compound & symmetry & functional & remark & result \\
\hline
CuFeSe2 & P-42m & Boltzmann equation in r2SCAN & without scattering by spins & r2SCAN Boltzmann-transport lattice thermal conductivity anisotropy (highest/lowest direction) at 300 K 1.43; minimum over directions of the lattice thermal conductivity κl at 300 K from r2SCAN Boltzmann transport 4.41 W/(m K); average κL at 300 K (BTE, r2SCAN) 5.04 W/(m K) \\
Mg2CdSe3 & Cc, #9 & Boltzmann equation in r2SCAN+rVV10 & - & r2SCAN Boltzmann-transport lattice thermal conductivity anisotropy (highest/lowest direction) at 300 K 1.16; lattice thermal conductivity along the least conductive direction at 300 K (dispersion-corrected r2SCAN) 4.89 W/(m K); mean relative spectral width of the phonon modes at 300 K from Boltzmann transport theory at the r²SCAN level 0.99 %; average κL at 300 K (BTE, r2SCAN) 5.29 W/(m K) \\
V2OF5 & P1, #1 & Boltzmann equation in r2SCAN & without scattering by spins & r2SCAN Boltzmann-transport lattice thermal conductivity anisotropy (highest/lowest direction) at 300 K 1.47; minimum over directions of the lattice thermal conductivity κl at 300 K from r2SCAN Boltzmann transport 5.41 W/(m K); κl,avg at T = 300 K (r²SCAN) 6.37 W/(m K) \\
HgGaSbTe & R3m & Boltzmann equation in r2SCAN+rVV10 & without scattering by electrons & r2SCAN Boltzmann-transport lattice thermal conductivity anisotropy (highest/lowest direction) at 300 K 1.86; minimum over directions of the lattice thermal conductivity κl at 300 K from r2SCAN Boltzmann transport 1.15 W/(m K); average κL at 300 K (BTE, r2SCAN) 1.81 W/(m K) \\